First-principles data

With r2SCAN, we obtain for Sc4CuS2 (space group Cmcm) a CIE 1976 lightness of 71, a colour parameter a* of 2, a b* coordinate in CIELAB colour space of 9 and a C* of 9.
With PET-OMAD-S (machine-learned potential), we obtain for PdTe2 (space group P-3m1) a Hill-averaged shear modulus G_H of 27.83 GPa, a VRH Young's modulus of 74.39 GPa, an elastic tensor component C11 of 130.6 GPa, an elastic tensor component C12 of 53.20 GPa, an elastic tensor component C13 of 58.09 GPa and an elastic tensor component C33 of 91.02 GPa.
With r2SCAN, we obtain for Sr3CrN4 (space group Pnma) an average volume of strontium atoms by Bader partitioning of 17.0 Å3, an average volume of chromium atoms by Bader partitioning of 7.6 Å3 and an average volume of nitrogen atoms by Bader partitioning of 16.7 Å3.
Calculations on Ti8C3N4 (space group C2/m) with r2SCAN yield a shear modulus G of 182 GPa, a Young modulus of 441 GPa, a negative ratio of transverse to axial strain of 0.21, a mass density of 5.08 g/cm³, a bulk modulus of 256 GPa and a universal elastic anisotropy index of 0.01.
Calculations on Ba3Ga4Ge2 (space group C2/m) (+1.5% biaxial strain in the (001) plane, other dimensions held) with PBEsol yield a density of states within about 0.2 eV of the Fermi energy of 0.454 states/eV per atom, a total energy per atom referenced to zero strain of 4.228 meV atom⁻¹ and a mean in-plane normal stress in the tension-positive convention of 1.575 GPa.
With r²SCAN+rVV10, we obtain for Ag2SiF7 (space group C2/c) an average volume of silver atoms by Bader partitioning of 16.5 Å3, an average volume of silicon atoms by Bader partitioning of 2.3 Å3 and an average volume of fluorine atoms by Bader partitioning of 12.1 Å3.
Calculations on B8 AlP with r2SCAN yield an Al 3p PDOS at E_F (states/eV/Al atom) of 0.023 and a P 3p PDOS at E_F (states/eV/P atom) of 0.12.
With r2SCAN, we obtain for MoCoB (space group Pnma) a Mo a-axis RMS displacement at 298 K of 0.046 Å, an rms displacement u_rms of Mo along [010] at T = 298 K of 0.051 Å, an rms displacement of Mo along c at 298 K of 0.046 Å, a Co a-axis RMS displacement at 298 K of 0.050 Å, an rms displacement u_rms of Co along [010] at T = 298 K of 0.052 Å and an rms displacement of Co along c at 298 K of 0.052 Å.
With r2SCAN, we obtain for Mn2Pd6Cu (space group P4_2/mnm) an abs(C_Q) for Cu of 9.62 MHz and a highest Cu NQR frequency of 5.13 MHz.
With r2SCAN, we obtain for SrYAuS3 (space group P2_1/m) an energy separation ΔE to the next valence band of 0.76 eV.
With r²SCAN with HSE06 band edges, we obtain for Li on Zn's site in alpha-Zn2V2O7 (space group C2/c) (in the growth that favours it most) (remark: further charges may be stable) an energy of defect formation with the Fermi level at the gap centre of 0.69 eV.
With r²SCAN+rVV10, we obtain for ZnSiAs2 (space group R3m) a mass density of 4.69 g/cm³, a decomposition energy (negative if stable) of 110 meV atom⁻¹, a cohesive energy of the solid of 3.31 eV per atom and an electronic DOS g(E_F) of 0.10 per eV per atom. Measurements on ZnSiAs2 (chalcopyrite, I-42d) find a density of 4.7 g/cm³.
With r2SCAN, we obtain for NiGe4 (space group I4/mmm) a Ni 3d PDOS at E_F (states/eV/Ni atom) of 0.44, a Ge 4s PDOS at E_F (states/eV/Ge atom) of 0.083 and a Ge 4p PDOS at E_F (states/eV/Ge atom) of 0.27.
With HSE06+D3(BJ), we obtain for a nanosheet of HfSeHBr (space group R3m) (2 layers) an electron effective mass of 0.38 m_0.
With rev-vdW-DF2, we obtain for GaAlO3 (space group Cmc2_1) a strong-absorption edge at α = 10 × 10⁴ cm⁻¹ of 4.316 eV, a R at 589 nm of 10.92 %, an index of refraction at 589 nm of 1.987, an optical extinction coefficient at a wavelength of 589 nm of 0.000, an index of refraction at 193 nm of 2.192 and an optical extinction coefficient at a wavelength of 193 nm of 0.477.
With r2SCAN, we obtain for Sc3AlCrN5 (space group Pm) a mass density of 4.40 g/cm³, a decomposition energy (negative if stable) of 75 meV atom⁻¹ and a cohesive energy of the solid of 6.05 eV per atom.